Calculated properties

Calculations on a neutral Cr vacancy in Sr6YCr(BO3)6 [R-3] (Cr-rich) with r2SCAN+U yield a change of net moment of -6 μB.
With r2SCAN+U, we obtain for a neutral missing vanadium atom in V₂O₃ (vanadium sesquioxide) [Iba2, #45] (8c site (0.22, 0.25, 0.03), under V-rich conditions) a change of net moment of 1 μB.
Calculations on a neutral missing Co atom in wurtzite cobalt(II) oxide (Co-rich growth conditions) with r2SCAN+U yield a change of net moment of 5 μB.
With r2SCAN+U, we obtain for a neutral missing vanadium atom in Mg₃VO₄ [Cmmm, #65] (V-rich growth conditions) a change of net moment of 1 μB.
Calculations on a neutral missing Pb atom in Pb₂O₃ (lead sesquioxide) [P2₁/c, #14] (Wyckoff 4e, x = 0.39, y = 0.74, z = 0.85, lead-rich growth conditions) with r²SCAN yield a change of net moment of 0.0 μB.
Calculations on a neutral Ti vacancy in Ca3Ti2O7 [Cmc21] (Ti-rich) with r²SCAN yield a change of net moment of 0.0 μB.
Calculations on a neutral missing Zr atom in NaZnZr₂F₁₁ [C2/m, #12] (Zr-rich growth conditions) with r²SCAN yield a change of net moment of 0.0 μB.
With r2SCAN+U, we obtain for a neutral missing La atom in double perovskite La₂NiRuO₆ (La-rich growth conditions) a change of net moment of 3 μB.